Sc$_{4}$SnBiTe$_{2}$ (space group P2/m) / r²SCAN+rVV10 / states at the Fermi level per eV per atom of its element (Sc 3d) 0.51 / states at the Fermi level per eV per atom of its element (Sn 5s) 0.002 / states at the Fermi level per eV per atom of its element (Sn 5p) 0.081 / states at the Fermi level per eV per atom of its element (Bi 6s) 0.002 / states at the Fermi level per eV per atom of its element (Bi 6p) 0.064 / states at the Fermi level per eV per atom of its element (Te 5s) 0.002